Computed values

At the r2SCAN level, Ti2CoH6 in Fm-3m shows a unit cell volume of 236.5 Å³, a number of atoms in the cell of 36 and a volume per atom of 6.570 Å³.
According to r2SCAN+rVV10, Bi4Te in P3m1 has a conventional cell volume of 521.6 Å³, a number of formula units Z of 3 and a volume per atom of 34.77 Å³.
According to PBEsol, PdAu4In in C2/m has a volume of the unit cell (12 atoms) of 204.8 Å³.
At the vdW-DF-cx level, NbRh3 in Pm-3m shows a cell volume V (Z = 1) of 57.49 Å³.